Crystal & System & Functional & Remark & Result \\
\hline
melt-quenched amorphous Ge20As30Se50 & electrons trapped by the film itself, site-averaged & HSE06 & this method missed its lab check; a learned potential made the glass & vertical level above valence band (charge -1 to 0) 0.57 eV; vertical level below conduction band (charge -1 to 0) 1.13 eV \\
melt-quenched amorphous Zr33.33O66.67 & Ag_Zr defect, site-averaged & HSE06 & this method missed its lab check; a learned potential made the glass & vertical level above valence band (charge -2 to -3) 3.68 eV; vertical level below conduction band (charge -2 to -3) 1.53 eV; vertical level above valence band (charge -3 to -2) 1.07 eV; vertical level below conduction band (charge -3 to -2) 4.14 eV \\
melt-quenched amorphous La18.18Hf18.18O63.64 & Ru_Hf defect, site-averaged & HSE06 & this method missed its lab check; a learned potential made the glass & vertical level above valence band (charge +2 to +1) 1.71 eV; vertical level below conduction band (charge +2 to +1) 3.62 eV; vertical level above valence band (charge +1 to 0) 3.05 eV; vertical level below conduction band (charge +1 to 0) 2.28 eV; vertical level above valence band (charge 0 to +1) 1.11 eV; vertical level below conduction band (charge 0 to +1) 4.22 eV \\
amorphous MgAl2O4 & Os on Mg's site, mean over sites & HSE06 & this method missed its lab check; a learned potential made the glass; often inside a band & vertical level above valence band (charge +2 to +3) -0.35 eV; vertical level below conduction band (charge +2 to +3) 5.53 eV; vertical level above valence band (charge 0 to -1) 5.48 eV; vertical level below conduction band (charge 0 to -1) -0.28 eV \\
melt-quenched amorphous Al40O60 & Ni_Al defect, site-averaged & HSE06 & this method missed its lab check; a learned potential made the glass; only 1 of 6 sites gave a value & vertical level above valence band (charge 0 to +1) -0.21 eV; vertical level below conduction band (charge 0 to +1) 5.76 eV \\
melt-quenched amorphous Sr20Ti20O60 & N_i defect, site-averaged & HSE06 & this method missed its lab check; a learned potential made the glass & vertical level above valence band (charge +1 to 0) 4.13 eV; vertical level below conduction band (charge +1 to 0) 0.71 eV; vertical level above valence band (charge 0 to +1) 0.77 eV; vertical level below conduction band (charge 0 to +1) 4.04 eV; vertical level above valence band (charge 0 to -1) 4.53 eV; vertical level below conduction band (charge 0 to -1) 0.31 eV \\
melt-quenched amorphous Hf12.5Al25O62.5 & vanadium on the Hf site, site-averaged & HSE06 & this method missed its lab check; a learned potential made the glass; often inside a band & vertical level above valence band (charge -1 to -2) 6.06 eV; vertical level below conduction band (charge -1 to -2) -0.33 eV \\
melt-quenched amorphous Si33.33O66.67 & Cr_Si defect, site-averaged & HSE06 & this method missed its lab check; a learned potential made the glass; HSE06 spreads holes too much in silica; only 2 of 6 sites gave a value & vertical level above valence band (charge +1 to +2) -1.30 eV; vertical level below conduction band (charge +1 to +2) 8.82 eV \\